hexagonal CdS in P6_3/mmc by PBEsol -> cell volume 80.39 Å³, number of formula units Z 2
trigonal TiLu2LaO6 in P3m1 by PBE -> cell volume 129.9 Å³, number of atoms in the cell 10, volume per atom 12.99 Å³
hexagonal CoPt2PdGe2 in P-6m2 by LDA -> cell volume (6 atoms) 81.77 Å³, volume per atom 13.63 Å³
Mg4ZnSSe4 in P1 by r2SCAN+rVV10 -> cell volume 245.2 Å³, number of formula units Z 1
tetragonal Sn2HgMgP4 in I-4 by PBEsol -> cell volume 398.6 Å³, number of atoms in the cell 16, volume per atom 24.91 Å³
hexagonal PtSrO3 in P6_322 by SevenNet-0 (machine-learned potential) -> cell volume (Z = 2) 160.5 Å³, volume per atom 16.05 Å³
rhombohedral VBiAs2 in R3m by rev-vdW-DF2 -> cell volume (hexagonal axes, Z = 3) 249.9 Å³, volume per atom 20.83 Å³
Au in Fm-3m by r2SCAN -> cell volume (4 atoms) 70.25 Å³
tetragonal Bi2MnCa in P4/nmm by PW91 (remark: not the ground state) -> cell volume (8 atoms) 221.5 Å³
hexagonal Na3P in P63/mmc by LDA -> cell volume 174.8 Å³, number of atoms in the cell 8, volume per atom 21.85 Å³
orthorhombic CuBaF4 in Cmc2_1 by PET-OMat-S (machine-learned potential) -> cell volume 364.2 Å³, number of atoms in the cell 24
tetragonal CoSrGe3 in I4mm by r2SCAN -> cell volume (Z = 2) 187.6 Å³, volume per atom 18.76 Å³
cubic NiMoSi in F-43m by PBEsol -> cell volume 170.3 Å³, number of formula units Z 4, volume per atom 14.20 Å³
monoclinic MnTaP in P2_1/m by r2SCAN -> cell volume (18 atoms) 238.5 Å³
trigonal HgNaRbF6 in P312 by r2SCAN+SOC -> cell volume 174.0 Å³, number of atoms in the cell 9
delafossite AlAuO2 in R-3m by PBE -> cell volume (hexagonal axes, Z = 3) 138.0 Å³, volume per atom 11.50 Å³
tetragonal Al5Ti4Rh in P4/mmm by r2SCAN+SOC -> cell volume (10 atoms) 155.9 Å³
monoclinic BiSO3F in P2_1/m by r2SCAN -> cell volume (12 atoms) 208.3 Å³
monoclinic WCaO4 in P2/c by r2SCAN+rVV10 -> cell volume 149.5 Å³, number of formula units Z 2, volume per atom 12.46 Å³
orthorhombic Ag2SrBaGe6 in Amm2 by PBEsol -> cell volume 436.6 Å³, number of formula units Z 2
CsCl-type GaIr in Pm-3m by MS0 -> cell volume 27.05 Å³, number of atoms in the cell 2
cubic CO in Fm-3m by optPBE-vdW -> cell volume (Z = 4) 64.53 Å³, volume per atom 8.067 Å³
monoclinic TiZrHf2Se8 in C2/m by r2SCAN+D3(BJ) -> cell volume 588.0 Å³, number of formula units Z 2
Ba7Bi8O24 in P-4m2 by r2SCAN -> cell volume 644.7 Å³, number of formula units Z 1, volume per atom 16.53 Å³
orthorhombic Nb2CsHO5 in Pna2_1 by r2SCAN -> cell volume (36 atoms) 572.8 Å³
orthorhombic RuTa2Ti in Immm by PBEsol -> cell volume (8 atoms) 128.1 Å³
L10 GaFeNi2 by PBE -> cell volume 94.72 Å³, number of formula units Z 2
Si4GeSn3 in P2 by LDA -> cell volume 198.4 Å³, number of formula units Z 1
rhombohedral AlInSc2O6 in R3 by PBEsol -> cell volume (hexagonal axes) 332.0 Å³, number of formula units Z 3, volume per atom 11.07 Å³
tetragonal HgPd3 in I4/mmm by PBEsol -> cell volume (Z = 2) 125.9 Å³, volume per atom 15.73 Å³
HfO2 in P42/nmc by r2SCAN -> cell volume 65.61 Å³, number of atoms in the cell 6
Pb2SnZnSe4 in Pm by vdW-DF -> cell volume 278.7 Å³, number of formula units Z 1